r2SCAN meta-GGA gives CaCo3Si2 [P6/mmm] an ε_2^inter(3 eV) of 6.3 and an ε_2^inter(5 eV) of 8.0.
r2SCAN meta-GGA predicts that hexagonal YCuGa [P63/mmc, hexagonal] has an ε_2^inter(0.5 eV) of 48, an ε_2^inter(0.75 eV) of 40, an ε_2^inter(1 eV) of 22, an ε_2^inter(1.25 eV) of 14, an ε_2^inter(1.5 eV) of 18 and an ε_2^inter(2 eV) of 9.3.
r2SCAN meta-GGA gives tetragonal Pd9Al2Bi [P4/mmm, tetragonal] an ε_2^inter(3 eV) of 13 and an ε_2^inter(5 eV) of 5.3.
r2SCAN meta-GGA predicts that tetragonal Zr5PtZn4 [P4/mmm, tetragonal] has an ε_2^inter(0.5 eV) of 46, an ε_2^inter(0.75 eV) of 46, an ε_2^inter(1 eV) of 35, an ε_2^inter(1.25 eV) of 28, an ε_2^inter(1.5 eV) of 27 and an ε_2^inter(2 eV) of 24.
r2SCAN meta-GGA predicts that orthorhombic Zr6C4Sb [Cmcm, orthorhombic] has an ε_2^inter(3 eV) of 14 and an ε_2^inter(5 eV) of 9.5.
r²SCAN+rVV10 gives tetragonal Ca7Bi3N2 [I4/mmm, tetragonal] an ε_2^inter(0.5 eV) of 13, an ε_2^inter(0.75 eV) of 11, an ε_2^inter(1 eV) of 6.3, an ε_2^inter(1.25 eV) of 3.6, an ε_2^inter(1.5 eV) of 1.2 and an ε_2^inter(2 eV) of 0.51.
r2SCAN meta-GGA predicts that monoclinic Ta2Mo2C3 [C2/m, monoclinic] has an ε_2^inter(0.5 eV) of 55, an ε_2^inter(0.75 eV) of 42, an ε_2^inter(1 eV) of 39, an ε_2^inter(1.25 eV) of 37, an ε_2^inter(1.5 eV) of 29 and an ε_2^inter(2 eV) of 25.
r2SCAN meta-GGA predicts that tetragonal AgGaSn2 [P4/mmm, tetragonal] has an ε_2^inter(0.5 eV) of 101, an ε_2^inter(0.75 eV) of 87, an ε_2^inter(1 eV) of 55, an ε_2^inter(1.25 eV) of 50, an ε_2^inter(1.5 eV) of 42 and an ε_2^inter(2 eV) of 31.
r2SCAN meta-GGA gives U2Ga3Al [P63/mmc] an ε_2^inter(3 eV) of 21 and an ε_2^inter(5 eV) of 11.
r2SCAN meta-GGA gives CoIr [C2/m] an ε_2^inter(3 eV) of 24 and an ε_2^inter(5 eV) of 8.2.
r2SCAN meta-GGA predicts that hexagonal Mg7Zr [P-6m2, hexagonal] has an ε_2^inter(0.5 eV) of 105, an ε_2^inter(0.75 eV) of 58, an ε_2^inter(1 eV) of 44, an ε_2^inter(1.25 eV) of 33, an ε_2^inter(1.5 eV) of 31 and an ε_2^inter(2 eV) of 18.
r2SCAN meta-GGA gives tetragonal MgRh2Ga2 [P4/mbm, tetragonal] an ε_2^inter(0.5 eV) of 22, an ε_2^inter(0.75 eV) of 17, an ε_2^inter(1 eV) of 22, an ε_2^inter(1.25 eV) of 19, an ε_2^inter(1.5 eV) of 16 and an ε_2^inter(2 eV) of 16.
r2SCAN meta-GGA predicts that hexagonal Sr2PdZn2P3 [P63/mmc, hexagonal] has an ε_2^inter(0.5 eV) of 0.23, an ε_2^inter(0.75 eV) of 2.0, an ε_2^inter(1 eV) of 8.1, an ε_2^inter(1.25 eV) of 2.8, an ε_2^inter(1.5 eV) of 1.5 and an ε_2^inter(2 eV) of 5.6.
r²SCAN+rVV10 gives BaHfBi2 [R-3m] an ε_2^inter(0.5 eV) of 5.3, an ε_2^inter(0.75 eV) of 12, an ε_2^inter(1 eV) of 23, an ε_2^inter(1.25 eV) of 22, an ε_2^inter(1.5 eV) of 18 and an ε_2^inter(2 eV) of 11.
r2SCAN meta-GGA gives Mg6InSn [P4/mmm] an ε_2^inter(0.5 eV) of 45, an ε_2^inter(0.75 eV) of 18, an ε_2^inter(1 eV) of 38, an ε_2^inter(1.25 eV) of 43, an ε_2^inter(1.5 eV) of 37 and an ε_2^inter(2 eV) of 29.
r2SCAN meta-GGA gives Hf4IrBi2 [I4/mcm] an ε_2^inter(3 eV) of 12 and an ε_2^inter(5 eV) of 12.